Simulation summary

[G0W0@r2SCAN, with spin-orbit coupling where it matters, at 300 K] hexagonal SiC in P6₃, no. 173, start: r²SCAN, carriers: holes: hole DOS effective mass (G0W0) = 0.83 mₑ